Computed values

r2SCAN with HSE06 band edges run on BaMg(CO3)2 (R-3c), Ba monovacancy (V_Ba), under the most favorable growth conditions for the defect (remark: further charges may be stable) finished: E_form at the VBM (q = -1) = 3.93 eV, E_form at the VBM (q = -2) = 6.06 eV
r2SCAN with HSE06 band edges run on Ca3SbBO3 (P63/mmc), N-for-O substitution (N_O), under the most favorable growth conditions for the defect (remark: further charges may be stable) finished: E_form at the VBM (q = 0) = 1.70 eV, E_form at the VBM (q = -1) = 2.29 eV
r2SCAN with HSE06 band edges run on Sc2O2S (P63/mmc), S self-interstitial (S_i), under the most favorable growth conditions for the defect finished: E_form at the VBM (q = +2) = 3.01 eV, E_form at the VBM (q = +1) = 3.53 eV, E_form at the VBM (q = 0) = 4.25 eV
r2SCAN with HSE06 band edges run on GaF3 (R-3c), Ga self-interstitial (Ga_i), under the most favorable growth conditions for the defect (remark: further charges may be stable) finished: E_form at the VBM (q = +2) = -7.79 eV, E_form at the VBM (q = +1) = -3.05 eV
r2SCAN with HSE06 band edges run on Sr6SnO8 (Fm-3m), La-for-Sr substitution (La_Sr), under the most favorable growth conditions for the defect (remark: further charges may be stable) finished: E_form at the VBM (q = +1) = -2.67 eV, E_form at the VBM (q = -1) = 5.35 eV
r2SCAN with HSE06 band edges run on CaTi2O5 (Pbam), Tb on Ca's site, in the growth that favours it most (remark: further charges may be stable) finished: E_form at the VBM (q = +1) = -4.08 eV
r2SCAN with HSE06 band edges run on chalcopyrite CuAlS2 (I-42d), S on Al's site, in the growth that favours it most finished: E_form at the VBM (q = -3) = 7.86 eV
r2SCAN with HSE06 band edges run on Hf2ZrPt4Sb4 (I-42m), N-for-Sb substitution (N_Sb), crystallographic site 4e at (0, 0, 0.27), synthesis conditions most favoring the defect (remark: further charges may be stable) finished: E_form at the VBM (q = +2) = 6.90 eV, E_form at the VBM (q = -1) = 6.53 eV, E_form at the VBM (q = -2) = 6.98 eV, E_form at the VBM (q = -4) = 10.13 eV
r2SCAN+rVV10 with HSE06 band edges run on CaZn2Sb2 (P-3m1), O-for-Sb substitution (O_Sb), under the most favorable growth conditions for the defect (remark: further charges may be stable) finished: E_form at the VBM (q = +1) = 2.49 eV, E_form at the VBM (q = 0) = 1.95 eV, E_form at the VBM (q = -1) = 1.96 eV
r2SCAN with HSE06 band edges run on Ag2P3 (C2/m), As-for-P substitution (As_P), Wyckoff 4i, x = 0.32, y = 0, z = 0.03, growth conditions giving the defect its lowest formation energy finished: E_form at the VBM (q = 0) = 0.10 eV
r2SCAN with HSE06 band edges run on C (Fd-3m), interstitial C, in the growth that favours it most finished: E_form at the VBM (q = +2) = 10.47 eV, E_form at the VBM (q = +1) = 10.29 eV, E_form at the VBM (q = 0) = 12.19 eV, E_form at the VBM (q = -1) = 15.65 eV, E_form at the VBM (q = -2) = 20.89 eV
r2SCAN with HSE06 band edges run on CaB2C2 (I4/mcm), Li-for-Ca substitution (Li_Ca), under the most favorable growth conditions for the defect finished: E_form at the VBM (q = 0) = 2.59 eV, E_form at the VBM (q = -1) = 2.61 eV